Calculated properties

* Ba2CuO2Br in R-3m, T/K = 300: r²SCAN+rVV10 a-axis lattice thermal conductivity 4.9 W/(m K), b-direction phonon thermal conductivity kph 4.9 W/(m K), lattice thermal conductivity along the c axis 4.1 W/(m K)
* Ba6PtS5 in C2/m, T/K = 600: r²SCAN+rVV10 a-axis lattice thermal conductivity 1.7 W/(m K), b-direction phonon thermal conductivity kph 1.6 W/(m K), lattice thermal conductivity along the c axis 1.8 W/(m K)